GGA-PBEsol predicts that W₂Nb in No. 11 has a volume of the unit cell (6 atoms) of 97.24 Å³. B1WC gives NiAs-type barium oxide a volume of the conventional unit cell of 78.99 Å³ and a number of atoms in the cell of 4. r²SCAN predicts that Pt₃B₂ in No. 194 has a unit cell volume (Z = 2) of 122.9 Å³. DFT-LDA gives Mg₃S₂Se in No. 71 a unit cell volume (12 atoms) of 218.6 Å³ and a volume per atom of 18.22 Å³.